- intermetallic Ag2AuZn6 [C2/m]: r²SCAN spectral extent of optical hyperbolicity 0.00 eV, average imaginary part of the interband relative permittivity (800–2500 nm) 30
- intermetallic SrYPd10 [Pmmm]: r²SCAN spectral extent of optical hyperbolicity 0.00 eV, average imaginary part of the interband relative permittivity (800–2500 nm) 38
- strontium silver germanide (SrAg3Ge2) [C2/m]: r²SCAN spectral extent of optical hyperbolicity 0.00 eV, average imaginary part of the interband relative permittivity (800–2500 nm) 26
- intermetallic Ti2PdPt [Cmmm]: r²SCAN spectral extent of optical hyperbolicity 0.00 eV, average imaginary part of the interband relative permittivity (800–2500 nm) 36
- Mg6Pd2Zn [P-3m1]: r²SCAN spectral extent of optical hyperbolicity 0.00 eV, average imaginary part of the interband relative permittivity (800–2500 nm) 37
- intermetallic Mg3Pd2Au [P4/mmm]: r²SCAN spectral extent of optical hyperbolicity 0.00 eV, average imaginary part of the interband relative permittivity (800–2500 nm) 22
- intermetallic Fe4Rh [R-3m]: r²SCAN spectral extent of optical hyperbolicity 0.00 eV, average imaginary part of the interband relative permittivity (800–2500 nm) 34
- intermetallic NbMnAu2 [P4/mmm]: r²SCAN spectral extent of optical hyperbolicity 0.00 eV, average imaginary part of the interband relative permittivity (800–2500 nm) 42
- intermetallic Ca2In5Sn5 [P-1]: r²SCAN spectral extent of optical hyperbolicity 0.00 eV, average imaginary part of the interband relative permittivity (800–2500 nm) 72
- intermetallic Ca4MgIn5 [P4/mmm]: r²SCAN spectral extent of optical hyperbolicity 0.00 eV, average imaginary part of the interband relative permittivity (800–2500 nm) 30
- ScNi6Cu6 [Immm]: r²SCAN spectral extent of optical hyperbolicity 0.00 eV, average imaginary part of the interband relative permittivity (800–2500 nm) 46
- intermetallic MgPdIn [I4mm]: r²SCAN spectral extent of optical hyperbolicity 0.05 eV, average imaginary part of the interband relative permittivity (800–2500 nm) 21
- intermetallic CaLaPt2Zn4 [Amm2]: r²SCAN spectral extent of optical hyperbolicity 0.00 eV, average imaginary part of the interband relative permittivity (800–2500 nm) 39
- BaPt2ZnAl [I-4m2]: r²SCAN spectral extent of optical hyperbolicity 0.00 eV, average imaginary part of the interband relative permittivity (800–2500 nm) 31
- intermetallic Ni4Au2Sn7 [C2/m]: r²SCAN spectral extent of optical hyperbolicity 0.00 eV, average imaginary part of the interband relative permittivity (800–2500 nm) 39
- intermetallic MnNi3Ga2 [P4/mmm]: r²SCAN spectral extent of optical hyperbolicity 0.00 eV, average imaginary part of the interband relative permittivity (800–2500 nm) 36